Computed values

Y3AuAl3Si2 (No. 189) by PBEsol -> unit-cell volume (9 atoms) 173.7 Å³
ScPt2Al3 (No. 191) by HSE06 -> unit-cell volume 99.31 Å³, number of formula units Z 1, volume per atom 16.55 Å³
Sc5Ag4Al (No. 123) by HSE06 -> unit-cell volume 200.9 Å³, number of atoms in the cell 10
Ir2Pd3 (No. 71) by PBEsol -> unit-cell volume 142.8 Å³, number of atoms in the cell 10
Ba4Au2CuAgAs4 (No. 44) by HSE06 -> unit-cell volume (Z = 2) 650.9 Å³, volume per atom 27.12 Å³
RuOs2Pd4 (No. 12) by r2SCAN -> unit-cell volume 201.8 Å³, number of formula units Z 2, volume per atom 14.42 Å³
BaAu5 (P6/mmm) by r2SCAN -> unit-cell volume (6 atoms) 139.4 Å³, volume per atom 23.24 Å³
PtAl3 (No. 166) by r2SCAN -> unit-cell volume (hexagonal axes, Z = 3) 186.8 Å³
Cd2HgZnTe4 (P-4m2) by Stillinger-Weber (force field) -> unit-cell volume 259.3 Å³, number of formula units Z 1
MgSc3NOF12 (No. 160) by r2SCAN+rVV10 -> unit-cell volume (hexagonal axes) 909.4 Å³, number of formula units Z 3, volume per atom 16.84 Å³
Sr3LaV3O10 (P4/mmm) by r2SCAN -> unit-cell volume 414.1 Å³, number of formula units Z 2, volume per atom 12.18 Å³
Cu (No. 225) by LAK -> unit-cell volume 48.70 Å³, number of atoms in the cell 4
Cu3CdSi4O12 (No. 204) by r2SCAN+U -> unit-cell volume (Z = 2) 334.8 Å³
Ga4In2As5Sb (P3m1) by r2SCAN -> unit-cell volume (12 atoms) 307.9 Å³
Ag8ZnGa6 (No. 148) by r2SCAN -> unit-cell volume (hexagonal axes) 802.8 Å³, number of formula units Z 3
HfMn3CuZn (No. 160) by r2SCAN -> unit-cell volume (hexagonal axes) 232.8 Å³, number of atoms in the cell 18
LiY3Br4 (No. 11) by r2SCAN+D4 -> unit-cell volume 427.0 Å³, number of atoms in the cell 16, volume per atom 26.69 Å³
AcFeTh2N5 (No. 140) by r2SCAN -> unit-cell volume 537.5 Å³, number of formula units Z 4
TaPt4Zn3 (No. 123) by r2SCAN -> unit-cell volume (Z = 1) 117.4 Å³
BaAgNbS4 (No. 11) by r2SCAN+rVV10 -> unit-cell volume 357.7 Å³, number of formula units Z 2, volume per atom 25.55 Å³
AgZn2AlTe4 (No. 82) by r2SCAN+rVV10 -> unit-cell volume (16 atoms) 466.2 Å³
KNbWO6 (No. 62) by r2SCAN -> unit-cell volume (Z = 4) 563.0 Å³
Ir3NiSi2 (P-4m2) by PET-OMat-S (machine-learned potential) -> unit-cell volume (Z = 1) 87.02 Å³
PdNiSi2 (Pmc21) by PBEsol -> unit-cell volume 105.4 Å³, number of formula units Z 2